Calculated properties

We ran r²SCAN+U on BaVMoO$_{6}$ in C2 and found that its conduction-band effective mass is 6.00 m_e.

When LaTaN$_{2}$O in Fmmm (+1.5% biaxial strain in the (001) plane, other dimensions held) is calculated with r2SCAN, the conduction-band effective mass is 0.38 m_e.

We ran r²SCAN+rVV10 on Rb3NiO2 in P42/mnm and found that its conduction-band effective mass is 3.80 m_e.

We ran MN15-L on CIN in R3m (at 4 GPa) and found that its conduction-band effective mass is 0.58 m_e.